* hexagonal SrAg5(11-21) grown on bcc Nb(110): r²SCAN+rVV10 separation work 2.52 J/m², minimum atom–atom distance between film and substrate 2.72 Å, contact potential difference Φ(SrAg5) − Φ(Nb) -0.97 eV
* zircon-type erbium(III) phosphate: DFT-HSE06 (remark: 4f levels left out) calculated bandgap energy 8.10 eV